a β-AlGaO3/β-(Al0.75In0.25)2O3 heterostructure, (010) orientation, at the in-plane lattice constant of β-(Al0.75In0.25)2O3 was studied in a dielectric-dependent hybrid + SOC (remark: this method failed a lab check: barrier for holes), where its valence-band edge of the first layer above that of the second layer equals 0.255 eV.
Within HSE06 + SOC, an AlGaAs (Al content 68.75%)/In₀.₃₁₂₅Al₀.₄₃₇₅Ga₀.₂₅As₀.₃₁₂₅P₀.₆₈₇₅ heterostructure, (001) orientation, at the in-plane lattice constant of GaAs is found to have a valence-band edge of the first layer above that of the second layer of 0.179 eV, a calculated band gap of the first layer of 1.954 eV and a calculated band gap of the second layer of 2.035 eV.
a Ba₀.₅Ca₀.₅ZrO₃/Ba₀.₅Sr₀.₅Zr₀.₇₅Sn₀.₂₅O₃ heterostructure, (001) orientation, at the in-plane lattice constant of La₀.₅Bi₀.₅In₀.₅Y₀.₅O₃ was studied in a dielectric-dependent hybrid + SOC, where its valence-band edge of the first layer above that of the second layer equals 0.0167 eV, its calculated band gap of the first layer equals 5.54 eV and its calculated band gap of the second layer equals 5.81 eV.
Within HSE06 + SOC, GaAs/Al0.0625Ga0.9375P0.6875Sb0.3125 on GaAs(001) is found to have a valence-band edge of the first layer above that of the second layer of -0.153 eV, a calculated band gap of the first layer of 1.304 eV and a calculated band gap of the second layer of 1.461 eV.
Within HSE06 + SOC, a MgSTe (Te content 50%)/AlGaSb (Al content 43.75%) heterostructure, (110) orientation, at the in-plane lattice constant of InAs is found to have a valence-band edge of the first layer above that of the second layer of -1.683 eV, a calculated band gap of the first layer of 2.797 eV and a calculated band gap of the second layer of 1.075 eV.
In0.4375Al0.5625P/In0.25Ga0.75As0.4375P0.5625 on GaAs(001) was studied in HSE06 + SOC, where its valence-band edge of the first layer above that of the second layer equals -0.570 eV, its calculated band gap of the first layer equals 2.177 eV and its calculated band gap of the second layer equals 1.598 eV.
Within a dielectric-dependent hybrid + SOC, a La₀.₅Y₀.₅Sc₀.₂₅In₀.₇₅O₃/Ba₀.₅Ca₀.₅ZrO₃ heterostructure, (001) orientation, at the in-plane lattice constant of Ba₀.₅Ca₀.₅ZrO₃ is found to have a valence-band edge of the first layer above that of the second layer of 0.524 eV, a calculated band gap of the first layer of 5.315 eV and a calculated band gap of the second layer of 5.555 eV.
Within HSE06 + SOC, a GaAs/AlAs₀.₁₂₅P₀.₆₈₇₅Sb₀.₁₈₇₅ heterostructure, (001) orientation, at the in-plane lattice constant of GaAs is found to have a valence-band edge of the first layer above that of the second layer of 0.451 eV, a calculated band gap of the first layer of 1.304 eV and a calculated band gap of the second layer of 1.565 eV.
β-AlIn0.25Ga0.75O3/β-Al0.25In0.25Ga1.5O3 on β-Ga2O3(−201) was studied in a dielectric-dependent hybrid + SOC (remark: this method failed a lab check: barrier for holes), where its valence-band edge of the first layer above that of the second layer equals -0.193 eV.
a Zn₀.₂₅Cd₀.₇₅S₀.₅Te₀.₅/AlAsSb (Sb content 68.75%) heterostructure, (110) orientation, at the in-plane lattice constant of InAs was studied in HSE06 + SOC, where its valence-band edge of the first layer above that of the second layer equals -0.765 eV, its calculated band gap of the first layer equals 1.44 eV and its calculated band gap of the second layer equals 1.48 eV.
an AlN/GaN heterostructure, (0001) orientation, at the in-plane lattice constant of AlN was studied in HSE06 + SOC (remark: this method failed a lab check: barrier for holes), where its valence-band edge of the first layer above that of the second layer equals -0.896 eV. In experiments on the interface of AlN with GaN (wurtzite), the valence band offset is 0.6 eV (GaN's edge is the higher, nanostructure, nonpolar, nanorod heterostructure, photoelectron spectroscopy).
Within HSE06 + SOC, a SiGe (Ge content 90.625%)/ZnS₀.₆₈₇₅Se₀.₁₂₅Te₀.₁₈₇₅ heterostructure, (110) orientation, at the in-plane lattice constant of GaAs is found to have a valence-band edge of the first layer above that of the second layer of 1.38 eV, a calculated band gap of the first layer of 0.745 eV and a calculated band gap of the second layer of 2.18 eV.
Within a dielectric-dependent hybrid + SOC, a Ba₀.₅Pb₀.₅ZrO₃/LaScO₃ heterostructure, (001) orientation, at the in-plane lattice constant of LaScO₃ is found to have a valence-band edge of the first layer above that of the second layer of 0.525 eV, a calculated band gap of the first layer of 4.037 eV and a calculated band gap of the second layer of 6.168 eV.
Within a dielectric-dependent hybrid + SOC, a KNbO₃/La₀.₅Bi₀.₅GaO₃ heterostructure, (001) orientation, at the in-plane lattice constant of La₀.₅Bi₀.₅GaO₃ is found to have a valence-band edge of the first layer above that of the second layer of -0.650 eV, a calculated band gap of the first layer of 2.994 eV and a calculated band gap of the second layer of 4.082 eV.
a SrZr₀.₅Ti₀.₅O₃/CaZr₀.₇₅Ti₀.₂₅O₃ heterostructure, (001) orientation, at the in-plane lattice constant of SrTiO₃ was studied in a dielectric-dependent hybrid + SOC, where its valence-band edge of the first layer above that of the second layer equals 0.166 eV, its calculated band gap of the first layer equals 4.705 eV and its calculated band gap of the second layer equals 5.051 eV.
a CaHfO₃/YLuO₃ heterostructure, (001) orientation, at the in-plane lattice constant of KTaO₃ was studied in a dielectric-dependent hybrid + SOC, where its valence-band edge of the first layer above that of the second layer equals -0.990 eV, its calculated band gap of the first layer equals 6.695 eV and its calculated band gap of the second layer equals 6.344 eV.
an AlAsSb (Sb content 37.5%)/CdSSe (Se content 87.5%) heterostructure, (110) orientation, at the in-plane lattice constant of GaAs₀.₃₁₂₅Sb₀.₆₈₇₅ was studied in HSE06 + SOC, where its valence-band edge of the first layer above that of the second layer equals 0.935 eV, its calculated band gap of the first layer equals 1.515 eV and its calculated band gap of the second layer equals 1.417 eV.
Within a dielectric-dependent hybrid + SOC, a La₀.₅Y₀.₅Ga₀.₂₅Sc₀.₇₅O₃/LaScO₃ heterostructure, (001) orientation, at the in-plane lattice constant of La₀.₅Y₀.₅Ga₀.₂₅Sc₀.₇₅O₃ is found to have a valence-band edge of the first layer above that of the second layer of -0.046 eV, a calculated band gap of the first layer of 6.503 eV and a calculated band gap of the second layer of 6.209 eV.
a SrTiO₃/LaAl₀.₂₅Sc₀.₇₅O₃ heterostructure, (001) orientation, at the in-plane lattice constant of K₀.₅Ag₀.₅NbO₃ was studied in a dielectric-dependent hybrid + SOC, where its valence-band edge of the first layer above that of the second layer equals 0.227 eV, its calculated band gap of the first layer equals 3.401 eV and its calculated band gap of the second layer equals 6.298 eV.
a KTa₀.₇₅Sb₀.₂₅O₃/SrSnO₃ heterostructure, (001) orientation, at the in-plane lattice constant of PrScO₃ was studied in a dielectric-dependent hybrid + SOC, where its valence-band edge of the first layer above that of the second layer equals 0.282 eV, its calculated band gap of the first layer equals 4.00 eV and its calculated band gap of the second layer equals 4.33 eV.
Within HSE06 + SOC, In0.25Al0.75P/Hg0.125Zn0.5Cd0.375S on Ge(110) is found to have a valence-band edge of the first layer above that of the second layer of 0.699 eV, a calculated band gap of the first layer of 2.155 eV and a calculated band gap of the second layer of 2.257 eV.
Within HSE06 + SOC, MgSe0.1875Te0.8125/In0.125Al0.8125Ga0.0625Sb on MgSe0.1875Te0.8125(110) is found to have a valence-band edge of the first layer above that of the second layer of -1.495 eV, a calculated band gap of the first layer of 2.877 eV and a calculated band gap of the second layer of 1.109 eV.
an InGaN (In content 25%)/In₀.₀₆₂₅Al₀.₂₅Ga₀.₆₈₇₅N heterostructure, (101̄0) orientation, at the in-plane lattice constant of GaN was studied in HSE06 + SOC (remark: this method failed a lab check: barrier for holes), where its valence-band edge of the first layer above that of the second layer equals 0.341 eV.
an AlAs/InAlP (In content 43.75%) heterostructure, (001) orientation, at the in-plane lattice constant of GaAs was studied in HSE06 + SOC, where its valence-band edge of the first layer above that of the second layer equals 0.263 eV, its calculated band gap of the first layer equals 1.97 eV and its calculated band gap of the second layer equals 2.18 eV.
Within a dielectric-dependent hybrid + SOC, β-Al0.75In0.25GaO3/β-Al0.25Ga1.75O3 on β-Ga2O3(−201) (remark: this method failed a lab check: barrier for holes) is found to have a valence-band edge of the first layer above that of the second layer of 0.093 eV.
Within a dielectric-dependent hybrid + SOC, a Ba₀.₅Pb₀.₅HfO₃/Ba₀.₅Pb₀.₅Sn₀.₇₅Ti₀.₂₅O₃ heterostructure, (001) orientation, at the in-plane lattice constant of Ba₀.₅Pb₀.₅HfO₃ is found to have a valence-band edge of the first layer above that of the second layer of 0.481 eV, a calculated band gap of the first layer of 4.485 eV and a calculated band gap of the second layer of 3.900 eV.
Within HSE06 + SOC, a MgSTe (Te content 56.25%)/AlAsSb (Sb content 93.75%) heterostructure, (110) orientation, at the in-plane lattice constant of InAs is found to have a valence-band edge of the first layer above that of the second layer of -1.513 eV, a calculated band gap of the first layer of 2.823 eV and a calculated band gap of the second layer of 1.426 eV.
Within a dielectric-dependent hybrid + SOC, SrHf0.5Ti0.5O3/AgNb0.75Sb0.25O3 on AgNb0.75Sb0.25O3(001) is found to have a valence-band edge of the first layer above that of the second layer of -0.708 eV, a calculated band gap of the first layer of 4.773 eV and a calculated band gap of the second layer of 2.569 eV.
Ge/Si0.59375Ge0.28125Sn0.125 on Si0.125Ge0.875(001) was studied in HSE06 + SOC, where its valence-band edge of the first layer above that of the second layer equals 0.328 eV, its calculated band gap of the first layer equals 0.707 eV and its calculated band gap of the second layer equals 0.807 eV.
Within HSE06 + SOC, an AlAsP (P content 18.75%)/SiGe (Ge content 96.875%) heterostructure, (110) orientation, at the in-plane lattice constant of Ge is found to have a valence-band edge of the first layer above that of the second layer of -1.328 eV, a calculated band gap of the first layer of 1.987 eV and a calculated band gap of the second layer of 0.724 eV.
a Ba₀.₅Pb₀.₅TiO₃/BaSnO₃ heterostructure, (001) orientation, at the in-plane lattice constant of PrScO₃ was studied in a dielectric-dependent hybrid + SOC, where its valence-band edge of the first layer above that of the second layer equals 1.304 eV, its calculated band gap of the first layer equals 2.631 eV and its calculated band gap of the second layer equals 3.555 eV.
Ba0.5Ca0.5ZrO3/PbZrO3 on PbZrO3(001) was studied in a dielectric-dependent hybrid + SOC, where its valence-band edge of the first layer above that of the second layer equals -1.208 eV, its calculated band gap of the first layer equals 5.547 eV and its calculated band gap of the second layer equals 3.495 eV.